First-principles data

Within PET-OMAD-S (machine-learned potential), Ba2AlNbO6 (Fm-3m) is found to have a mean linear thermal expansion coefficient at 300 K of 9.167 10⁻⁶/K, a mean Grüneisen parameter at 300 K of 1.710, a heat capacity at constant pressure at 300 K of 202.8 J/(mol K) and an entropy at 298.15 K of 203.8 J/(mol K).
Within PBEsol+DMFT, TiHf2Ge6 (C222, no. 21) is found to have an electronic heat capacity coefficient γ of 8.964 mJ/(mol K²).
bulk AgIn2 was studied in r²SCAN, where its volume change on forming from the elements equals -3.84 %, its heat of formation equals -12.63 kJ/mol, its energy above competing phases equals -4.8 kJ/mol, its Young's modulus equals 51.0 GPa, its bulk modulus equals 61 GPa and its shear modulus equals 19 GPa.
TiAsSe (Immm, no. 71) was studied in r²SCAN, where its energy above hull equals 20 meV/atom, its cohesive energy equals 4.34 eV/atom, its states at Fermi level equals 0.16 per eV per atom, its unenhanced Sommerfeld coefficient equals 1.11 mJ/(mol K²) and its density equals 6.19 g/cm³.
Within r²SCAN, Ba5La3Ga4O16 (P1, no. 1) is found to have an energy above hull of 38 meV/atom, a cohesive energy of 5.65 eV/atom, a states at Fermi level of 0.43 per eV per atom, an unenhanced Sommerfeld coefficient of 28.6 mJ/(mol K²) and a density of 6.13 g/cm³.
GeV3C3Sn (Amm2, no. 38) was studied in PBEsol+DMFT, where its electronic heat capacity coefficient γ equals 15.144 mJ/(mol K²).
Within PBEsol+DMFT, TiTa6W (Pm-3, no. 200) is found to have an electronic heat capacity coefficient γ of 11.248 mJ/(mol K²).
Within r²SCAN, LaPdCuSb2 (P4/nmm, no. 129) is found to have an energy above hull of 46 meV/atom, a cohesive energy of 4.17 eV/atom, a states at Fermi level of 0.48 per eV per atom, an unenhanced Sommerfeld coefficient of 5.65 mJ/(mol K²), a density of 8.18 g/cm³ and a formation energy with spin-orbit coupling of -0.763 eV/atom.
Within r²SCAN, Zr3Pd4Ge2Si2 (Immm, no. 71) is found to have an energy above hull of 15 meV/atom, a cohesive energy of 5.49 eV/atom, a states at Fermi level of 0.15 per eV per atom, an unenhanced Sommerfeld coefficient of 3.8 mJ/(mol K²) and a density of 8.23 g/cm³.
VMnB2 (Pnma, no. 62) was studied in r²SCAN, where its energy above hull equals 237 meV/atom, its cohesive energy equals 5.53 eV/atom, its states at Fermi level equals 0.51 per eV per atom, its unenhanced Sommerfeld coefficient equals 4.76 mJ/(mol K²) and its density equals 5.96 g/cm³.
In the lab, MnSi2 (tetragonal) shows a density of 5.24 g/cm³. Within r²SCAN, MnSi2 (P4/mmm, no. 123) is found to have an energy above hull of 44 meV/atom, a cohesive energy of 4.38 eV/atom, a states at Fermi level of 0.35 per eV per atom, an unenhanced Sommerfeld coefficient of 2.46 mJ/(mol K²) and a density of 4.81 g/cm³.
Within r²SCAN, W6Mo5Mn (P-1, no. 2) is found to have an energy above hull of 48 meV/atom, a cohesive energy of 6.56 eV/atom, a states at Fermi level of 0.51 per eV per atom, an unenhanced Sommerfeld coefficient of 14.5 mJ/(mol K²), a density of 14.52 g/cm³ and a formation energy with spin-orbit coupling of 0.049 eV/atom.